DFT results

compound; symmetry; method; Cr-projected spin moment magnitude from a calculation with spin-orbit coupling [μB]; net spin moment with SOC [μB per formula unit]
Hf3CrNi12; P4/mmm; r2SCAN; 2.66; 2.56